First-principles data

| Compound | Space group | Theory | Result |
|---|---|---|---|
| CaPd4ZnSb2 | R-3m | r²SCAN | Zn NQCC (absolute value) 2.36 MHz; highest NQR transition frequency for Zn 0.709 MHz; electric field gradient (EFG) Vzz at antimony nuclei 3.41 ×10²¹ V/m²; ηQ(Sb) 0.00; Sb NQCC (absolute value) 44.8 MHz; highest NQR transition frequency for Sb 13.4 MHz |
| LaY3Mg | C2/m | r²SCAN | Mg NQCC (absolute value) 0.828 MHz; highest NQR transition frequency for Mg 0.230 MHz |
| Cs2MgPd3F12 | R-3m | r²SCAN | Mg NQCC (absolute value) 5.08 MHz; highest NQR transition frequency for Mg 1.51 MHz |
| Rb2Ca(CO3)2 | R-3m | r²SCAN | Ca NQCC (absolute value) 1.19 MHz; highest NQR transition frequency for Ca 0.255 MHz; electric field gradient (EFG) Vzz at carbon nuclei 3.06 ×10²¹ V/m²; ηQ(C) 0.00; electric field gradient (EFG) Vzz at oxygen nuclei -12.5 ×10²¹ V/m²; ηQ(O) 0.99 |
| C6H24Br2N4O2 | P21/c | r2SCAN+rVV10 | Br NQCC (absolute value) 39.5 MHz; highest NQR transition frequency for Br 21.1 MHz |
| rubidium bismuth molybdate (RbBiMo2O8) | P21/c | r²SCAN | Bi NQCC (absolute value) 90.2 MHz; highest NQR transition frequency for Bi 13.8 MHz |
| K7CaLu2B15O30 | R32 | r²SCAN | Lu NQCC (absolute value) 615 MHz; highest NQR transition frequency for Lu 132 MHz |
| SrBiSbO6 | P-31c | r²SCAN | Bi NQCC (absolute value) 144 MHz; highest NQR transition frequency for Bi 24.0 MHz; electric field gradient (EFG) Vzz at antimony nuclei 3.47 ×10²¹ V/m²; ηQ(Sb) 0.00; Sb NQCC (absolute value) 45.6 MHz; highest NQR transition frequency for Sb 13.7 MHz |
| MgPtZn | Cmcm | r²SCAN | Zn NQCC (absolute value) 32.0 MHz; highest NQR transition frequency for Zn 9.48 MHz |
| La3Au3Sb4 | I-43d | r2SCAN+rVV10 | Sb NQCC (absolute value) 330 MHz; highest NQR transition frequency for Sb 99.1 MHz |
| KTaMoO6 | P3 | r²SCAN | Ta NQCC (absolute value) 1184 MHz; highest NQR transition frequency for Ta 254 MHz; electric field gradient (EFG) Vzz at molybdenum nuclei 1.95 ×10²¹ V/m²; ηQ(Mo) 0.00; Mo NQCC (absolute value) 1.04 MHz; highest NQR transition frequency for Mo 0.311 MHz |
| KNaSc2Cl8 | P2/m | r2SCAN+rVV10 | Na NQCC (absolute value) 2.17 MHz; highest NQR transition frequency for Na 1.15 MHz; electric field gradient (EFG) Vzz at scandium nuclei -4.21 ×10²¹ V/m²; ηQ(Sc) 0.45; Sc NQCC (absolute value) 22.4 MHz; highest NQR transition frequency for Sc 4.70 MHz |
| Sr4RuO6 | R-3c | r²SCAN | O NQCC (absolute value) 4.23 MHz; highest NQR transition frequency for O 1.21 MHz |
| BaCu2Sn2 | C2/m | r²SCAN | Cu NQCC (absolute value) 18.3 MHz; highest NQR transition frequency for Cu 9.23 MHz; electric field gradient (EFG) Vzz at tin nuclei -21.9 ×10²¹ V/m²; ηQ(Sn) 0.71 |
| gadolinium chromate(V) (GdCrO4) | I4122 | r2SCAN+U | Cr NQCC (absolute value) 37.8 MHz; highest NQR transition frequency for Cr 19.1 MHz; electric field gradient (EFG) Vzz at oxygen nuclei -4.24 ×10²¹ V/m²; ηQ(O) 0.97; O NQCC (absolute value) 2.62 MHz; highest NQR transition frequency for O 0.697 MHz |
| TaNi2Se2S | P21/m | r2SCAN+rVV10 | S NQCC (absolute value) 12.5 MHz; highest NQR transition frequency for S 6.54 MHz |
| BaPdCuSi | R3m | r²SCAN | Pd NQCC (absolute value) 184 MHz; highest NQR transition frequency for Pd 55.1 MHz; electric field gradient (EFG) Vzz at copper nuclei 7.33 ×10²¹ V/m²; ηQ(Cu) 0.00; Cu NQCC (absolute value) 39.0 MHz; highest NQR transition frequency for Cu 19.5 MHz |
| Rb2Mg3GeP4 | C222 | r2SCAN+rVV10 | Ge NQCC (absolute value) 5.68 MHz; highest NQR transition frequency for Ge 0.947 MHz; electric field gradient (EFG) Vzz at phosphorus nuclei 8.93 ×10²¹ V/m²; ηQ(P) 0.24 |
| LaZn4Ge3 | P4/mmm | r²SCAN | Zn NQCC (absolute value) 7.65 MHz; highest NQR transition frequency for Zn 2.29 MHz |
| La8NiGa2 | C2/m | r²SCAN | Ga NQCC (absolute value) 13.0 MHz; highest NQR transition frequency for Ga 7.21 MHz |
| Y4InAsTe2 | P2/m | r2SCAN+rVV10 | As NQCC (absolute value) 15.1 MHz; highest NQR transition frequency for As 7.58 MHz |
| Mn4AuGaN2 | P-6m2 | r²SCAN | N NQCC (absolute value) 0.253 MHz; highest NQR transition frequency for N 0.217 MHz |
| La2Rh4AsP3 | P-4m2 | r²SCAN | As NQCC (absolute value) 77.4 MHz; highest NQR transition frequency for As 38.7 MHz |
| ScZrTa2C4 | I4/mmm | r²SCAN | Zr NQCC (absolute value) 1.37 MHz; highest NQR transition frequency for Zr 0.411 MHz; electric field gradient (EFG) Vzz at tantalum nuclei -10.8 ×10²¹ V/m²; ηQ(Ta) 0.00; Ta NQCC (absolute value) 827 MHz; highest NQR transition frequency for Ta 177 MHz |